Simulation summary

When In₂BiTe in R-3m is calculated with MACE-MPA-0 (machine-learned potential), the cell volume (hexagonal axes) is 372.5 Å³ and the number of formula units Z is 3.
We ran MACE-MPA-0 (machine-learned potential) on NbZrTa₂O₈ in P-4m2 and found that its cell volume is 132.0 Å³ and its number of formula units Z is 1.
We ran Tersoff (force field) on SiGe in P-6m2 and found that its cell volume is 85.12 Å³, its number of formula units Z is 2 and its volume per atom is 21.28 Å³.
When TaIr5 in Cmmm is calculated with vdW-DF2, the unit cell volume is 194.6 Å³, the number of atoms in the cell is 12 and the volume per atom is 16.22 Å³.
When Ta₄AuSiC₂ in P-6m2 is calculated with HISS, the volume of the conventional unit cell is 112.7 Å³ and the number of formula units Z is 1.
We ran PBEsol on LaCu2B2C in I4/mmm and found that its volume of the conventional unit cell is 145.7 Å³ and its number of formula units Z is 2.
When Y6PtSe3S2 in C2/m is calculated with r2SCAN, the unit cell volume (Z = 2) is 559.9 Å³.
When L12 Pt3Zn in Pm-3m is calculated with r2SCANh, the cell volume V is 58.68 Å³ and the number of atoms in the cell is 4.
When Mo₄AuGeC₂ in P-6m2 is calculated with PBEsol, the unit cell volume is 106.8 Å³, the number of atoms in the cell is 8 and the volume per atom is 13.35 Å³.
When Cd2SeTe in P-4m2 is calculated with PET-OMAD-S (machine-learned potential), the unit cell volume is 124.4 Å³, the number of atoms in the cell is 4 and the volume per atom is 31.10 Å³.
When beta-Nb2N in P-31m is calculated with PBE, the conventional cell volume is 122.6 Å³, the number of formula units Z is 3 and the volume per atom is 13.62 Å³.
We ran PBEsol on RbCaAuS₂ in Cmme and found that its volume of the unit cell (20 atoms) is 575.2 Å³.
We ran r2SCAN+rVV10 on K₃O in C2/m and found that its conventional cell volume is 637.4 Å³ and its number of formula units Z is 4.
We ran PET-OMAD-S+D3(BJ) (machine-learned potential) on InGa2B2P5 in R3m and found that its cell volume V (hexagonal axes) is 506.8 Å³ and its number of formula units Z is 3.
We ran HSE06 on dihafnium nitride (Hf₂N) in P-3m1 and found that its unit cell volume is 46.65 Å³, its number of formula units Z is 1 and its volume per atom is 15.55 Å³.
When CsTh2Te3 in P-3m1 is calculated with r2SCAN, the cell volume (Z = 1) is 227.5 Å³.
We ran PBE on Hf3SnO8 in P4/mmm and found that its unit cell volume (12 atoms) is 133.5 Å³.
When MgMn₃SeTe₃ in C2 is calculated with PET-OMat-S (machine-learned potential), the cell volume V is 498.2 Å³ and the number of atoms in the cell is 16.
When AgP₃O₆ in P2/m is calculated with PBEsol, the cell volume is 142.5 Å³ and the number of atoms in the cell is 10.
When Sr₂YbPt₂ in P-3m1 is calculated with PBE, the cell volume (Z = 1) is 141.6 Å³.
We ran LAK on CsBa2SnS4Cl in P21/c and found that its unit cell volume (36 atoms) is 1159 Å³.
When La₃Fe₂AlO₉ in Cmmm is calculated with PET-OMat-S (machine-learned potential), the conventional cell volume is 355.8 Å³ and the number of formula units Z is 2.
When Ta2N3 in P-4m2 is calculated with r2SCAN, the volume of the unit cell (5 atoms) is 51.05 Å³ and the volume per atom is 10.21 Å³.
When CeZrAs4 in Pmc21 is calculated with r2SCAN, the conventional cell volume is 252.8 Å³ and the number of formula units Z is 2.